First-principles data

Task: estimate the r2SCAN+rVV10 result for NH4Mo5S10·2NH3 (Pm) (remark: the magnetic order is undecided).
Answer: total magnetic moment per formula unit 0.23 μB

Q: What does r²SCAN give for L12 Fe3Ge?
A: The total magnetic moment per formula unit is 7.79 μB.

Q: What does r2SCAN+U give for SnCrRbO4 (Pm)?
A: The total magnetic moment per formula unit is 0.00 μB.

Task: estimate the r²SCAN result for Pt2CaSi2 (I4/mmm).
Answer: total magnetic moment per formula unit 0.00 μB

Q: What does r2SCAN+rVV10 give for Mg2PdAgSnSb (Pmm2)?
A: The total magnetic moment per formula unit is 0.00 μB.

Task: estimate the r²SCAN result for GaAu8K4 (C2/m).
Answer: total magnetic moment per formula unit 0.00 μB

Task: estimate the r2SCAN+rVV10 result for TaPbS2 (P63/mmc).
Answer: total magnetic moment per formula unit 0.00 μB

Q: What does r2SCAN+rVV10 give for Ga2NH2F5 (P1)?
A: The total magnetic moment per formula unit is 0.00 μB.